First-principles data

crystal; space group; system; functional; electronic heat capacity coefficient γ [mJ/(mol K²)]
Sn₃VS₄Te₄; C2; -; PBEsol+DMFT; 36.22
Pt₂RhAg₅; P3m1; at the lattice parameters of Fe₅RhPt₂; PBEsol+DMFT; 15.104
VMgGe; P4/nmm; at a pressure of 4 GPa; PBEsol+DMFT; 4.263
Ti₅Co₄Nb; P4/mmm; at a pressure of 9 GPa; PBEsol+DMFT; 40.00
PtRuTa₂; Cmmm; +1.6% uniaxial deformation along [001], cell otherwise fixed; PBEsol+DMFT; 5.140
Fe₂RuTi; P4/mmm; at the lattice parameters of VRuFe₂; PBEsol+DMFT; 34.536
VTiCN; R3m; -; PBEsol+DMFT; 4.920
VBaP₂; P4/nmm; -; PBEsol+DMFT; 12.724
NbTaP₂; Pc; -; PBEsol+DMFT; 0.288
Mn6GaSn2Si3; Cmmm; -; PBEsol+DMFT; 117.20
Ti₂MgO₄; Cmcm; under biaxial strain of -3% in the (001) plane; PBEsol+DMFT; 7.630
AuNbBaAs₂; I4̄m2; at the lattice parameters of BaNbNiAs₂; PBEsol+DMFT; 13.440